- VP4 in C2/c, #15: DFT (r2SCAN) volume of the unit cell 314.9 Å³, number of formula units Z 4
- Cd2ScNbO6 in P21/c: DFT (r2SCAN) volume of the unit cell (20 atoms) 239.2 Å³, volume per atom 11.96 Å³
- Cs2P2SO5 in Imm2, #44: DFT (LDA) volume of the unit cell (20 atoms) 425.7 Å³, volume per atom 21.29 Å³
- double perovskite WCa3O6: r2SCAN+U volume of the unit cell 257.0 Å³, number of atoms in the cell 20
- Au6Si in P4/mmm, #123: BEEF-vdW volume of the unit cell 130.7 Å³, number of formula units Z 1
- B2 AlCo: DFT (PBEsol) volume of the unit cell (Z = 1) 22.49 Å³, volume per atom 11.24 Å³
- BiLa3S6 in R-3, #148: r2SCAN+rVV10 volume of the unit cell (hexagonal axes, Z = 6) 1763 Å³
- ZnMgLi2Sb2 in P-4m2, #115: PET-OMat-S (machine-learned potential) volume of the unit cell (6 atoms) 140.1 Å³, volume per atom 23.35 Å³
- Cr4Ga in I4/m: hybrid DFT (HSE06) volume of the unit cell 116.6 Å³, number of atoms in the cell 10
- Mo2P3 in P63/mmc, #194: DFT (r2SCAN) volume of the unit cell (10 atoms) 155.8 Å³
- RhLi3O3 in P-1, #2: DFT (r2SCAN) volume of the unit cell (28 atoms) 247.2 Å³
- SiC3 in P-4m2, #115: PET-MAD-S 1.6 (machine-learned potential) volume of the unit cell (4 atoms) 31.82 Å³
- HgAgSr2 in Amm2, #38: hybrid DFT (HSE06) volume of the unit cell 270.0 Å³, number of atoms in the cell 8, volume per atom 33.75 Å³
- Au4Si in Im-3m, #229: AM05 volume of the unit cell 190.9 Å³, number of atoms in the cell 10
- Ga4BPAs4 in Imm2, #44: PET-OMAD-S (machine-learned potential) volume of the unit cell (Z = 2) 401.7 Å³, volume per atom 20.09 Å³
- YPSe3 in P21/c, #14: r2SCAN+rVV10 volume of the unit cell (20 atoms) 499.8 Å³, volume per atom 24.99 Å³
- B3N2As in C2/m: DFT (PBE) volume of the unit cell 245.3 Å³, number of formula units Z 4
- PtCa3Sr in Pm-3m, #221: DFT (r2SCAN) volume of the unit cell 186.8 Å³, number of atoms in the cell 5
- V3B4 in Immm, #71: DFT (r2SCAN) volume of the unit cell (Z = 2) 118.2 Å³
- Zn5S2Se2Te in Imm2, #44: DFT (PBEsol) volume of the unit cell (20 atoms) 441.4 Å³
- AlGa3N4 in P3m1, #156: DFT (PBEsol) volume of the unit cell 178.2 Å³, number of formula units Z 2
- In2Al3P3S3 in Pmm2: PET-MAD-S 1.6 (machine-learned potential) volume of the unit cell (11 atoms) 256.0 Å³, volume per atom 23.27 Å³
- YInAs2O8 in I-4m2, #119: DFT (r2SCAN) volume of the unit cell (Z = 2) 303.1 Å³, volume per atom 12.63 Å³
- HfNF in P4/nmm, #129: DFT (r2SCAN) volume of the unit cell 60.30 Å³, number of formula units Z 2